Ba6Bi3N2 (I4/mmm) by PBEsol -> cell volume 789.9 Å³, number of formula units Z 2, volume per atom 35.91 Å³
Co2CaB2 (Fddd, #70) by r2SCAN -> cell volume V (Z = 8) 476.4 Å³
SnGeBi2Se5 (Cm) by r2SCAN -> cell volume 529.8 Å³, number of formula units Z 2
SnAu4 (I-42m, #121) by HSE06 -> cell volume V 216.5 Å³, number of formula units Z 2
Sc3AgZn3Si2 (P-62m) by PBEsol -> unit cell volume 148.8 Å³, number of formula units Z 1
LiLa2CoO6 (R-3) by r2SCAN -> unit-cell volume (hexagonal axes) 333.0 Å³, number of atoms in the cell 30
NiGa14AlO24 (P1) by r2SCAN -> cell volume V 416.4 Å³, number of formula units Z 1, volume per atom 10.41 Å³
Mg2Ca6C (Fm-3m, #225) by PET-OMAD-S (machine-learned potential) -> unit cell volume (Z = 4) 1113 Å³, volume per atom 30.90 Å³
Cd3ZnBe2Te6 (P1, #1) by r2SCAN -> unit cell volume 352.2 Å³, number of atoms in the cell 12, volume per atom 29.35 Å³
ZrNbGa (I4/mmm) by HSE12s -> conventional cell volume (Z = 4) 226.0 Å³
W2Hf2C3 (R-3m, #166) by PBE -> unit cell volume (hexagonal axes, Z = 3) 268.5 Å³
PdPt4B (C2/c) by r2SCAN -> unit cell volume 345.8 Å³, number of atoms in the cell 24
GaAl3Mg2O8 (R-3m, #166) by SevenNet-l3i5 (machine-learned potential) -> volume of the unit cell (hexagonal axes) 420.2 Å³, number of atoms in the cell 42, volume per atom 10.00 Å³
Sc2LaN3 (P-3m1, #164) by PBEsol -> unit cell volume (6 atoms) 79.26 Å³
Cu3Ni5 (Cmmm, #65) by SevenNet-0 (machine-learned potential) -> volume of the unit cell (16 atoms) 178.4 Å³
Cs4N6O3C3 (Pm, #6) by r²SCAN+rVV10 -> unit cell volume (16 atoms) 329.8 Å³
La3MoO6 (C2/m) by r2SCAN -> unit cell volume 670.4 Å³, number of atoms in the cell 40
Bi2Ba3O8 (R-3m, #166) by r2SCAN -> cell volume V (hexagonal axes) 724.5 Å³, number of formula units Z 3
RbCs3Se2 (P-4m2, #115) by PBEsol -> cell volume 278.2 Å³, number of atoms in the cell 6, volume per atom 46.36 Å³
BeBaSiO4 (Cm, #8) by r2SCAN -> volume of the conventional unit cell 191.2 Å³, number of formula units Z 2
Co2H (Pnnm, #58) by r2SCAN -> cell volume (Z = 2) 46.50 Å³
Ga2S5 (C2/m, #12) by rVV10 -> volume of the unit cell (Z = 2) 307.7 Å³
Mo2HfSe5Te (Cm, #8) by rVV10 -> volume of the unit cell (Z = 2) 430.7 Å³, volume per atom 23.93 Å³
Sn6Rh2Ge (P-3m1, #164) by r2SCAN -> unit-cell volume (Z = 2) 435.8 Å³
Mo by optB88-vdW -> unit cell volume 31.60 Å³, number of atoms in the cell 2
MgCu2Sn (Fm-3m) by mBEEF -> unit cell volume 250.9 Å³, number of atoms in the cell 16
SrTeO4 (C2/c, #15) by PBEsol -> unit cell volume 342.0 Å³, number of formula units Z 4
GaIn2PAs2 (I-4m2, #119) by PBE -> unit cell volume 318.9 Å³, number of atoms in the cell 12, volume per atom 26.57 Å³
CuS (P42/mmc, #131) by PBEsol -> cell volume V (4 atoms) 69.70 Å³
hexagonal perovskite NiBaO3 by r2SCAN -> unit-cell volume (Z = 2) 132.2 Å³, volume per atom 13.22 Å³
ULiRbTe3 (Cmcm, #63) by r²SCAN+rVV10 -> volume of the conventional unit cell (Z = 4) 817.4 Å³, volume per atom 34.06 Å³
Hg5SSeTe3 (R3m, #160) by r2SCAN -> volume of the unit cell (hexagonal axes, 30 atoms) 973.7 Å³